First-principles data

PbGa2O4 (space group Ama2) by r2SCAN -> average electron effective mass 1.15 m_0
alpha-GeTe (space group R3m), -1.2% biaxial strain in the (0001) plane by r2SCAN -> strain energy per atom 2.431 meV per atom, average in-plane stress (tensile positive) -1.142 GPa
LiMnTe2 (space group I41/amd) by r2SCAN -> formation energy from the elements -0.70 eV per atom
SiO2 (space group Cc) by PBE -> computed energy gap 6.48 eV [expt.: SiO2 (amorphous, fused silica): band gap = 9.0 eV (298 K)]
K2InAlF8 (space group P1) by HSE06 -> computed energy gap 7.61 eV
AlOBr (space group Pmmn) by the Bethe-Salpeter equation (on r2SCAN's bands) -> BSE-calculated electron–hole binding energy of the lowest-lying spin-singlet exciton 0.923 eV, energy offset ΔE of the lowest optically bright exciton from the lowest singlet state 479 meV, total oscillator strength density of the lowest-lying bright exciton 2.73 per nm³, E(S1) − E(T1) 158.4 meV
LiCaYF6 (space group P3) by r2SCAN -> ρ 4.05 g/cm^3, energy relative to competing phases 25 meV per atom, cohesive energy (E_coh) 5.55 eV per atom
PdBi (space group Cm) by r2SCAN -> ρ 12.21 g/cm^3, energy relative to competing phases 42 meV per atom, cohesive energy (E_coh) 3.45 eV per atom, total DOS at the Fermi energy 0.42 per eV per atom [expt.: PdBi (sobolevskite, P63/mmc): density = 11.88 g/cm³ (X-ray density)]
B32 LiZn by PBEsol -> incompressibility 48 GPa
AgBa2BiO6 (space group R-3) by PBE -> mean atomic volume 15.5 Å³ per atom
Ca2SeS (space group R-3m) by a calculation of effective masses (r2SCAN on HSE06's structure, without spin-orbit coupling) -> ⟨mh*⟩ 0.78 m_0, electron density-of-states effective mass 1.06 m_0, lightest principal electron mass 0.42 m_0, largest principal value of the conduction-band effective mass tensor 0.42 m_0, vertical energy gap from the conduction band edge to the next band up 2.76 eV, density of states effective mass of holes mdh 1.22 m_0
TaVMoC2 (space group R3m) by r2SCAN -> mean atomic volume 11.4 Å³ per atom
PtBi (space group P63/mmc), with the lattice vectors of PtSn by PBEsol -> average nearest-neighbor distance 2.731 Å, mean distance d_avg of the 6 nearest atoms from the Bi site 2.743 Å
AgCuAl (space group P3m1), on the lattice of PtCuAl by PBEsol -> ρab (phonon-limited, 300 K) 6.986 μΩ cm, phonon contribution to the c-axis resistivity at 300 K 5.696 μΩ cm, electron-phonon coupling parameter 0.320, electron MFP at 300 K 14.93 nm
Sc2Zr2MoTc7 (space group R3m) by LDA -> spin-fluctuation repulsion parameter μₛ 0.17
LiTl2AlCl6 (space group Fm-3m) by r2SCAN+rVV10 -> ρ 4.77 g/cm^3, energy relative to competing phases 10 meV per atom, cohesive energy (E_coh) 3.48 eV per atom